{"formula": "Bi2 O2 Se3 Sr2", "sg": "C2/m", "case": "Vac_O^{0}, O-rich", "xc": "r2SCAN", "unrelaxed E_form [eV]": 4.25, "change in total magnetic moment [μ_B]": 0.0}